First-principles data

Compound; Space group; Case; Method; Remark; Result
AlB2; P-3m1; Nb substituting for Al, 1 in 18; HSE06; -; DOS within ~0.4 eV of E_F 0.095 states/eV per atom
Sc3CNS; P-3m1; -; r²SCAN; -; spin polarization of the current -18 %
NbTiO4(110) slab; I41md; t_film = 4.7 Å; HSE06; -; workfunction 4.08 eV
Al2Mo3O12; Pbcn; Cl on O's site, site 8d at 0.17 0.14 0.19; r2SCAN with HSE06 band edges; further charges may be stable; "ZPL for capture of a valence-band hole (initial charge state 0) 3.58 eV; lattice relaxation energy for hole capture by the 0 charge state 1.18 eV; mean phonon energy of the q → q + 1 hole-capture transition with q = 0 72 meV; lower bound on the electron–phonon coupling strength (Huang–Rhys S) for hole capture at defect charge 0 16.2; classical activation barrier to radiationless hole capture at a centre of charge 0 1.22 eV; free-to-bound emission peak (radiative hole capture, initial q = 0) 2.40 eV"
CdCu2GeSe3S; Cm; -; r²SCAN; -; "⟨q_Bader⟩(Cu) 0.45 e; ⟨q_Bader⟩(Cd) 0.84 e; ⟨q_Bader⟩(Ge) 1.06 e; ⟨q_Bader⟩(Se) -0.66 e; ⟨q_Bader⟩(S) -0.83 e"
ZrSc2S3; P63/mmc; -; r²SCAN; -; "400–700 nm absorption cross section per volume of a sphere in water in the small-particle limit 42 μm²/μm³; 700–1350 nm absorption cross section per volume of a sphere in water in the small-particle limit 5.1 μm²/μm³"
InLuO3; P63cm; -; Boltzmann equation in r2SCAN; -; "fractional contribution of intermode tunnelling to κ_ph at T = 300 K from the phonon Boltzmann equation in r2SCAN 5.05 %; ratio of maximum to minimum directional lattice thermal conductivity at 300 K from the Boltzmann transport equation with the r2SCAN functional 1.21; κ_lat along the lowest-conductivity axis (T = 300 K, BTE, r²SCAN) 8.84 W/(m K); mean fractional phonon linewidth at T = 300 K from r²SCAN Boltzmann transport calculations 2.06 %; average lattice thermal conductivity at 300 K (r2SCAN) 9.5 W/(m K)"
Ta3Te4; C2/m; -; r²SCAN; -; computed band-gap energy (incl. SOC) 0.00 eV
InZn2Rh4Zr; P4/mmm; -; r²SCAN; -; N(E_F) 0.20 per eV per atom
CoAgRbCl4; P21/m; -; r2SCAN+U+rVV10; -; "hull distance 39 meV/atom; mass per unit volume 3.63 g/cm³"
K2RbCs3I6; C2/m; -; r2SCAN+rVV10; -; "K–I nearest-neighbor distance 3.54 angstrom; Rb–I nearest-neighbor distance 3.62 angstrom; Cs–I nearest-neighbor distance 3.77 angstrom"
ScYBr6; C2; -; r2SCAN+rVV10; -; "yttrium electric field gradient (V_zz) 1.21 ×10²¹ V/m²; EFG asymmetry parameter η at the Y site 0.41; scandium electric field gradient (V_zz) -0.24 ×10²¹ V/m²; EFG asymmetry parameter η at the Sc site 0.48; Sc quadrupolar coupling magnitude 1.28 MHz; frequency of the uppermost Sc NQR line 0.268 MHz"
PtTeCl2; P-1; -; rVV10; -; CBM effective mass 0.47 m_e
6H-SiC(0001) covered by CoAl; -; -; r2SCAN with HSE06 band edges; this method failed its lab check; "E_c − E_F at the interface 1.12 eV; E_F − E_v at the interface 1.79 eV"
double perovskite NbCoSr2O6; Fm-3m; substitutional rubidium on the strontium site, on 1 of 8 sublattice sites; r2SCAN+rVV10; doubtful: the cells may be in different spin or electronic states, so their differences needn't come from the stated change; total spin moment m_s of the cell 17 μ_B
NiLaSb; P63/mmc; -; r²SCAN; -; "real dielectric function ε_1(633 nm) 2.3; imaginary part of the dielectric function at 633 nm 15"
ScCu3Ba4O9; Pm-3n; -; r²SCAN; -; "bare conduction-electron plasma energy E_p 2.73 eV; solar absorptance at zero transmittance 77 %; daylight transmittance of a 10 nm film 88 %; mean imaginary part of the interband dielectric function from 800 to 2500 nm 1.2"
PtIr6Fe; P4/mmm; neutral iridium vacancy (next to 2 Fe, 8 Ir and 2 Pt), 32-atom supercell; PBEsol; -; "avg. 1NN radial relaxation around the defect (+ outward, − inward) -0.034 angstrom; displacement d_max of the most displaced host atom 0.078 angstrom"
Ga4PAs3; Amm2; -; PET-OMat-S (machine-learned potential); -; formation energy per atom -0.35 eV atom⁻¹
AlHf3N; Cmcm; substitutional silicon on the aluminum site, on 1 of 6 sublattice sites; MACE-MPA-0 (machine-learned potential); -; ΔE_sub -0.95 eV
TiTa2CN2; P3m1; -; PET-OMat-S (machine-learned potential); -; lowest zone-center optical phonon frequency (negative if imaginary) 96.20 cm⁻¹
VCaSeO6; P-31c; -; r²SCAN; -; "Se–O nearest-neighbor distance 1.81 angstrom; V–O nearest-neighbor distance 1.91 angstrom; Ca–O nearest-neighbor distance 2.40 angstrom"
RuZnSbO6; P42nm; -; r2SCAN and HSE06; -; "electronic contribution to the dielectric constant 6.11; phonon contribution to the static permittivity 14.3; refraction index 2.47; refractive index anisotropy (Δn) 0.202; normal-incidence reflectance below the band gap 0.180; high-frequency polarizability α_∞ 14.9 Å³ per formula unit"
GeSeS; P21/c; -; HSE06; -; "computed direct band gap 2.94 eV; computed band-gap energy (incl. SOC) 2.59 eV"
NiTi; P-3; +1% biaxial strain in the (0001) plane; MEAM (force field); doubtful; "E_strained − E_unstrained 2.144 meV/atom; avg. in-plane stress (+ = tension) 2.542 GPa"
RuRhBa2O6; C2/m; -; r²SCAN; -; "bulk resistivity times mean free path along the axis where the product is largest 212 ×10⁻¹⁶ Ω m²; spin polarization of the current 97 %"
Cd3MgS2Te2; Cm; -; GLLB-SC; -; CBM effective mass 0.15 m_e
CdMg2Se3; Cmc21; -; PBEsol+D3(BJ); -; computed energy band gap 1.85 eV
C14H16CuN8O10; P-1; -; r2SCAN+rVV10; -; "B/G 2.31; longitudinal sound velocity 4.78 km/s; transverse elastic wave velocity v_t 2.50 km/s; mean sound velocity v_m 2.80 km/s; Debye temp. 398 K; κ_L,min 1.2 W/(m K)"
PbCdRhIr; F-43m; -; HSE06; -; formation energy per atom 0.00 eV atom⁻¹
NaCuSe; Cmcm; at 2 GPa; DD-PBE0; -; computed min. direct gap 3.167 eV
Co2NiFeZr8; P4212; periodic 2/2 multilayer; MACE-MPA-0 (machine-learned potential); -; "Hill shear modulus 23.88 GPa; modulus of elasticity (Hill average) 67.13 GPa; Hill-averaged Poisson ratio 0.406; longitudinal wave velocity of the polycrystalline aggregate 4.585 km/s; speed of sound (shear waves, polycrystal) 1.826 km/s; θ_D^el 232.5 K"